Compound; Symmetry; Theory; Calculated direct gap Eg^dir [eV]
KLaMo2O8; I-4; r²SCAN; 4.00